Computed values

Ga₅IrSi₃O₁₅ (space group P2₁/m, #11) | HSE06 | cell volume V: 550.1 Å³ | number of atoms in the cell: 48
Ca₂BiI (space group C2/c, #15) | r2SCAN | conventional cell volume (Z = 8): 1132 Å³ | volume per atom: 35.38 Å³
SrCaY₂Co₂Ru₂Si₄ (space group P4mm, #99) | r2SCAN | cell volume: 243.0 Å³ | number of formula units Z: 1
Zr₃WN₆ (space group Iba2, #45) | r2SCANh | volume of the conventional unit cell: 1010 Å³ | number of atoms in the cell: 80
Cu7Al (space group Fm-3m) | AM05 | cell volume (32 atoms): 374.4 Å³ | volume per atom: 11.70 Å³
ordered In₀.₈Al₀.₂Sb (space group Cm, #8) | SG4 | unit cell volume (20 atoms): 666.3 Å³
In₂Al₂P₃Sb (space group Cm, #8) | PET-MAD-S 1.6 (machine-learned potential) | volume of the conventional unit cell: 399.2 Å³ | number of formula units Z: 2
ZrNbGaC (space group P-6m2) | HSE06 | cell volume V (8 atoms): 123.4 Å³
CuF₃ (space group C2/m, #12) | r2SCAN+D4 | cell volume (Z = 4): 192.6 Å³
Ti₂W₃Sn (space group Cmmm, #65) | r2SCAN | unit cell volume (12 atoms): 199.7 Å³
NaHoGe₂Te₄ (space group R3m, #160) | r2SCAN+rVV10 | cell volume (hexagonal axes, 24 atoms): 696.5 Å³ | volume per atom: 29.02 Å³
Sr₂PdSn₃ (space group Cm, #8) | r2SCAN | unit cell volume: 332.1 Å³ | number of atoms in the cell: 12 | volume per atom: 27.67 Å³
TaP (space group P-62m, #189) | SCAN | cell volume V: 105.5 Å³ | number of atoms in the cell: 6 | volume per atom: 17.59 Å³
Zr3Ir2Cu (space group Cmmm) | r2SCAN | cell volume (Z = 2): 211.7 Å³
TaMo (space group Pm-3m) | optB88-vdW | cell volume V: 33.60 Å³ | number of atoms in the cell: 2 | volume per atom: 16.80 Å³
Tl₂SnCl₆ (space group Fm-3m, #225) | r2SCAN+rVV10 | volume of the unit cell (36 atoms): 961.6 Å³ | volume per atom: 26.71 Å³
LiNiH3 (space group Pm-3m) | PBE | conventional cell volume (Z = 1): 34.20 Å³
BaPr₃Cu₄ (space group R-3m, #166) | r2SCAN+rVV10 | unit cell volume (hexagonal axes): 656.4 Å³ | number of formula units Z: 3
LaFe₂Ge₂ (space group I4/mmm, #139) | r2SCAN | cell volume: 183.2 Å³ | number of formula units Z: 2
Zn₃InGaO₆ (space group R3m, #160) | LDA | unit-cell volume (hexagonal axes): 380.7 Å³ | number of atoms in the cell: 33 | volume per atom: 11.54 Å³
Ca2Si (space group Fm-3m) | PBE | conventional cell volume (Z = 4): 368.1 Å³ | volume per atom: 30.68 Å³
PdCo3GeSi3 (space group R3) | PET-OMat-S (machine-learned potential) | conventional cell volume (hexagonal axes, Z = 3): 290.7 Å³ | volume per atom: 12.11 Å³
Ta₄TiVO₁₂ (space group Cm, #8) | r2SCAN | cell volume V: 416.1 Å³ | number of atoms in the cell: 36
Pt₆SiGe₂ (space group P-6, #174) | PBEsol | conventional cell volume: 134.6 Å³ | number of formula units Z: 1
NbB₄ (space group C2/m, #12) | PBEsol (remark: doubtful: it relaxed to a cell whose proportions differ from the given one's by over 8%) | unit cell volume (10 atoms): 89.64 Å³ | volume per atom: 8.964 Å³
LuIrSn (space group P-62m, #189) | r2SCAN | unit cell volume (Z = 3): 181.7 Å³ | volume per atom: 20.19 Å³
SrCaCuH₆ (space group F-43m, #216) | r2SCAN | unit cell volume: 380.2 Å³ | number of formula units Z: 4
HfO₂ (space group Pbca, #61) | r2SCAN | cell volume: 277.2 Å³ | number of formula units Z: 8
YNi₂Zn₃ (space group P6/mmm, #191) | PBEsol | volume of the conventional unit cell: 88.62 Å³ | number of formula units Z: 1
ilmenite FeTiO3 (space group R-3) | r2SCAN | unit cell volume (hexagonal axes, Z = 6): 307.8 Å³
TaNb₂C₃ (space group C2/m, #12) | r2SCAN | volume of the conventional unit cell: 269.0 Å³ | number of formula units Z: 4
BaCaSb (space group P4/nmm, #129) | PBEsol | conventional cell volume: 213.7 Å³ | number of atoms in the cell: 6